Computed values

## tetragonal La2Mg2Pd [I4/mmm, #139]
BEEF-vdW results
volume of the conventional unit cell (Z = 2): 277.4 Å³

## tetragonal GeTi2 [I4/mcm, #140]
HSE06 hybrid DFT results
volume of the conventional unit cell: 191.7 Å³
number of formula units Z: 4

## monoclinic Mo2Se7TeW2 [Pm, #6]
PET-OMAD-S+D3(BJ) (machine-learned potential) results
volume of the conventional unit cell (12 atoms): 231.6 Å³

## hexagonal Al3BC3 [P63/m, #176]
r2SCAN meta-GGA results
volume of the conventional unit cell: 134.1 Å³
number of atoms in the cell: 14

## Zn2SSe [R3m]
MACE-MPA-0 (machine-learned potential) results
volume of the conventional unit cell (hexagonal axes): 263.4 Å³
number of formula units Z: 3

## trigonal Hg3S6Se2Zn5 [P3m1, #156]
r2SCAN meta-GGA results
volume of the conventional unit cell (16 atoms): 361.5 Å³

## monoclinic O4ScY [P2/m, #10]
r2SCAN meta-GGA results
volume of the conventional unit cell: 140.6 Å³
number of atoms in the cell: 12

## D019 Ti3Ga [P63/mmc]
PET-OMAD-S (machine-learned potential) results
volume of the conventional unit cell: 125.7 Å³
number of atoms in the cell: 8

## orthorhombic Ac2CN2O2 [Cmce, #64]
r2SCAN meta-GGA results
volume of the conventional unit cell: 457.5 Å³
number of formula units Z: 4

## orthorhombic Br3Cl3K2S [Fmm2, #42]
DFT (PBEsol) results
volume of the conventional unit cell: 982.3 Å³
number of atoms in the cell: 36
volume per atom: 27.29 Å³

## monoclinic GeNi2Si [P21, #4]
DFT (PBE) results
volume of the conventional unit cell: 99.57 Å³
number of formula units Z: 2

## tetragonal AuBa2CaSr [P4/mmm, #123]
PET-OMat-S (machine-learned potential) results
volume of the conventional unit cell: 249.7 Å³
number of formula units Z: 1
volume per atom: 49.94 Å³

## tetragonal ordered Hf0.5Zr0.5Au [P4mm, #99]
rev-vdW-DF2 results
volume of the conventional unit cell: 78.31 Å³
number of atoms in the cell: 4

## 2H delafossite cuprous aluminate
WC results
volume of the conventional unit cell (8 atoms): 79.77 Å³

## monoclinic Cs3Ga4Te8Tl [P2, #3]
r2SCAN meta-GGA results
volume of the conventional unit cell: 646.6 Å³
number of formula units Z: 1
volume per atom: 40.41 Å³

## orthorhombic Gd3Tl5 [Cmcm, #63]
r2SCAN meta-GGA results
volume of the conventional unit cell (Z = 4): 870.4 Å³
volume per atom: 27.20 Å³